| crystal | symmetry | system | functional | maximum spin magnetic moment on a single atom [μ_B] | elastic strain energy [meV atom⁻¹] | uniaxial tensile stress (negative in compression) [GPa] |
|---|---|---|---|---|---|---|
| EuAgTeF | P4/nmm | uniaxially strained by -3% along [110] | PBEsol | 6.632 | 4.183 | -2.111 |